Compound  Space group  Method  Result
Ba2 Hf1 O6 Pt1  Fm$\bar{3}$m  DFT (PBEsol)  unit cell volume (Z = 4) 538.9 Å³
Al1 Ga2 Ti6  P6$_3$/mmc  DFT (r2SCAN)  unit cell volume 292.7 Å³; number of formula units Z 2